Calculated properties

With DFT (r2SCAN), we obtain for Zr2RuPd2 (I4/mmm) a total magnetic moment per atom of 0.0 μ_B/atom.
Calculations on AcGaHfO5 (C2/c) with DFT (r2SCAN) yield a zz component of the Hf electric-field-gradient tensor in its principal axis system of -28.9 ×10²¹ V/m², an EFG asymmetry parameter η at the Hf site of 0.26, an abs(CQ) for Hf of 2352 MHz and a highest Hf NQR frequency of 500 MHz.
With DFT (r2SCAN), we obtain for β-NaBH4 (P42/nmc) an E_f of -0.4 eV/atom. In the lab, NaBH4 (face-centred cubic, Fm-3m) shows a formation enthalpy of -43.8 kcal/mol, or -0.317 eV/atom (298 K).
Calculations on Li3AgSn2O6 (P21) with DFT (LDA) (remark: doubtful: it includes the strain energy of another functional's geometry) yield an E_f of -1.7 eV/atom.
Calculations on ZrCu3 (Pmmn) with DFT (r2SCAN) yield an E_f of -0.1 eV/atom.
Calculations on Gd3CsNa2S6 (C2/m) with SevenNet-0 (machine-learned potential) yield a volume per atom of 27 Å^3/atom.
Calculations on BaSrCuSi3 (Fmmm) with DFT (r2SCAN) yield a solar absorptance of an opaque sample of 59 %, a luminous transmittance T_lum for a 10 nm thin film of 34 %, a hyperbolic window width of 0.00 eV and a mean imaginary part of the interband dielectric function from 800 to 2500 nm of 15.
Calculations on Mg2PtAl3 (P63/mmc) with DFT (r2SCAN) yield a stiffness matrix element C11 of 168 GPa, a stiffness matrix element C12 of 65.3 GPa, a stiffness matrix element C13 of 56.3 GPa, a stiffness matrix element C33 of 234 GPa and a stiffness matrix element C44 of 59.9 GPa.
Calculations on K4CdP2 (R-3m) with DFT (PBEsol) yield an elastic constant C44 of 5.84 GPa, a frequency of the highest optical mode at Γ in the computed cell of 344.4 1/cm, a Voigt-Reuss-Hill Poisson ratio ν_VRH of 0.288, a polycrystalline longitudinal sound velocity of 3.625 km s⁻¹, a transverse acoustic velocity vT in polycrystalline form of 1.979 km s⁻¹ and a Debye temperature from elastic constants of 200.6 K.
Calculations on hole-type charge carriers in ordered ZnTe0.5Se0.5 (R3m) with HSE06 + spin-orbit coupling yield a thermoelectric power at 300 K and a carrier density of 1e+18 cm⁻³ of 374 μV K⁻¹, a thermoelectric power at 300 K and a carrier density of 1e+19 cm⁻³ of 189 μV K⁻¹, a thermoelectric power at 300 K and a carrier density of 1e+20 cm⁻³ of 69 μV K⁻¹ and a thermoelectric power at 300 K and a carrier density of 1e+21 cm⁻³ of 24 μV K⁻¹.
With r²SCAN+rVV10 with HSE06 band edges, we obtain for a W self-interstitial (W_i) in 2H-WS2 (remark: further charges may be stable) a number of singly occupied orbitals in the +2 charge state of 0.00, a number of singly occupied orbitals in the +1 charge state of 1 and a number of singly occupied orbitals in the 0 charge state of 0.00.
With DFT (r2SCAN), we obtain for VMoC (Pnma) a modulus of rigidity (G) of 158 GPa and an E of 396 GPa.
Calculations on NiVO4 (C2/m) with DFT (PBEsol) (remark: doubtful) yield an E_f of -1.7 eV/atom.
Calculations on Dy3InC (Pm-3m) with r²SCAN + spin-orbit coupling (remark: The undoped crystal's own electrons and holes change the coefficient by 10 μV/K or more up to 10²⁰ per cm³ at 300 K, up to 10²⁰ at 600 K and up to 10²¹ at 900 K, and the second set's often at heavier doping and lower temperature too. Those values, of which some even have their sign reversed, hang on the overlap, and on giving electrons and holes the same relaxation time. r2SCAN can close a real gap. In the DFT code and without spin-orbit coupling, HSE06 gives these bands no gap) yield a thermoelectric power of the undoped crystal at 300 K of -45 μV K⁻¹, a thermoelectric power of the undoped crystal at 600 K of -33 μV K⁻¹ and a thermoelectric power of the undoped crystal at 900 K of -25 μV K⁻¹.
With DFT (r2SCAN), we obtain for amorphous B14Ti63W23 (remark: a learned potential made the glass; some cells are partly ordered; this method failed its lab check) a κ_tot at 100 K of 1.80 W m⁻¹ K⁻¹, a κ_tot at 150 K of 2.58 W m⁻¹ K⁻¹, a κ_tot at 200 K of 3.32 W m⁻¹ K⁻¹, a κ_tot at 250 K of 4.04 W m⁻¹ K⁻¹, a κ_tot at 400 K of 6.18 W m⁻¹ K⁻¹ and a κ_tot at 500 K of 7.62 W m⁻¹ K⁻¹.
Calculations on SrRu2Al10 (Cmcm) with DFT (r2SCAN) yield a K0 of 111 GPa.